Within r2SCAN+rVV10 with HSE06 band edges, a Pb interstitial (Pbᵢ) in alpha-lead monoxide (space group P4/nmm, #129) (remark: further charges may be stable) is found to have an ε(2+/0) − E_v of 1.34 eV, an E_c − ε(2+/0) of 0.55 eV, an ε(0/−) − E_v of 1.73 eV, an E_c − ε(0/−) of 0.16 eV, an ε(−/2−) − E_v of 1.88 eV and an E_c − ε(−/2−) of 0.01 eV.
Within DFT (r2SCAN), Cs₂Bi₂Al₂O₇ (space group P3̄m1, #164) is found to have a formation energy from the elements of -2.2 eV per atom.
CaRh₄Si₂ (space group P4₂/mnm, #136) was studied in DFT (r2SCAN), where its unscreened plasma frequency equals 3.51 eV, its RMS Fermi velocity equals 2.98 ×10⁵ m/s, its ρ·λ equals 13.6 ×10⁻¹⁶ Ω m², its minimum plasma energy ħω_p equals 2.60 eV, its largest principal plasma frequency equals 4.84 eV and its figure of merit ρλ along the optimal transport axis equals 7.65 ×10⁻¹⁶ Ω m².
Within hybrid DFT (HSE06), the (101̄1) surface plane of NiF₃ (nickel(III) fluoride) (space group R3̄, #148) (F termination above Ni, from the bulk band edges) (remark: The electron affinity lies outside the usual range, so it may be wrong) is found to have a surface electron affinity χ of 8.2 eV.
LiMgTlO₃ (space group Imm2, #44) was studied in MACE-MPA-0+D3(BJ) (machine-learned potential), where its bulk modulus B_0 equals 98 GPa.
CuScInS₄ (space group Imma, #74) was studied in r2SCAN+rVV10, where its cell volume per atom equals 20 Å³ per atom.
The (100) surface plane of Ti₂In₃ (space group P4/m, #83) (10.1 Å film) was studied in DFT (LDA), where its near-Fermi-level density of states (DOS, window half-width ≈ 0.2 eV) equals 0.944 states/eV per atom.
TaAs₂(201̄) on MgGeAs₂(110) was studied in r2SCAN+rVV10 with HSE06 band edges (remark: this method failed a lab check: a barrier's change between two metals on one substrate), where its Schottky barrier height for electrons equals 0.79 eV and its Schottky barrier height for holes equals 0.73 eV.
N-type carriers in NdSb (neodymium monoantimonide) (space group Fm3̄m, #225) was studied in r2SCAN + spin-orbit coupling (remark: The undoped crystal's own electrons and holes change the coefficient by 10 μV/K or more up to 10²⁰ per cm³ at 300 K, up to 10²¹ at 600 K and up to 10²¹ at 900 K, and the second set's often at heavier doping and lower temperature too. Those values hang on the overlap, and on giving electrons and holes the same relaxation time. r2SCAN can close a real gap. In the DFT code and without spin-orbit coupling, HSE06 gives these bands no gap), where its thermopower at 600 K for a doping level of 1e+18 cm⁻³ equals -15 uV/K, its thermopower at 600 K for a doping level of 1e+19 cm⁻³ equals -16 uV/K, its thermopower at 600 K for a doping level of 1e+20 cm⁻³ equals -17 uV/K and its thermopower at 600 K for a doping level of 1e+21 cm⁻³ equals -22 uV/K.
Within r2SCAN+U+rVV10, Co₅MnO₁₂ (space group C2/m, #12) is found to have an elastic stiffness C11 of 361 GPa, an elastic stiffness C12 of 106 GPa, an elastic stiffness C13 of 22.6 GPa, an elastic stiffness C22 of 315 GPa, an elastic stiffness C23 of 19.3 GPa and an elastic stiffness C33 of 49.0 GPa.
Within r2SCAN, with independent particles, Os (osmium) (space group P6₃/mmc, #194) (gap: HSE06) is found to have a thickness for OD 3 at 193 nm of 35 nm, a film n at 193 nm of 1.21 and an extinction coefficient κ of the film at a wavelength of 193 nm of 3.09.
Na₂(NH₃)₈P₃H₃ (space group P2₁/m, #11) was studied in hybrid DFT (HSE06), where its computed minimum direct band gap equals 3.40 eV and its computed electronic band gap E_g with SOC included equals 3.36 eV.
Within DFT (r2SCAN), SrRh₂Ga₂ (space group Fddd, #70) is found to have a reflectance at 450 nm of 50 %, a reflectance at 550 nm of 51 %, a reflectance at 633 nm of 54 % and a reflectance at 650 nm of 54 %.
Ca3Zn2Sn (space group Cmmm) was studied in DFT (r2SCAN), where its DOS at the Fermi level equals 0.54 per eV per atom.
BaNp(PO₄)₂ (space group C2/c, #15) was studied in DFT (r2SCAN), where its elastic stiffness C44 equals 55.5 GPa, its elastic stiffness C55 equals 22.5 GPa, its elastic stiffness C66 equals 18.2 GPa, its elastic stiffness C15 equals 14.6 GPa, its elastic stiffness C25 equals -3.5 GPa and its elastic stiffness C35 equals -13.0 GPa.
SrScAlSe₄ (space group P4/nbm, #125) was studied in MACE-MPA-0 (machine-learned potential) (remark: without LO-TO splitting), where its highest optical phonon frequency at Γ equals 378 cm^-1.